Calculated properties

When α-barium pentafluoroaluminate is calculated with r2SCAN, the unit cell volume (28 atoms) is 375.5 Å³.